Computed values

| crystal | symmetry | theory | result |
|---|---|---|---|
| Cu2Nb4O11 | C2/m | SevenNet-0+D3(BJ) (machine-learned potential) | cell volume 479.7 Å³; number of atoms in the cell 34 |
| tetragonal Cs₂CaBr₄ | I4/mmm | r²SCAN | cell volume (Z = 2) 582.7 Å³ |
| tetragonal ThCo₂ | I4₁/amd | r²SCAN | cell volume 222.6 Å³; number of atoms in the cell 12 |
| rhombohedral Mg₅SSeTe₃ | R3m | HISS | cell volume (hexagonal axes, 30 atoms) 888.9 Å³ |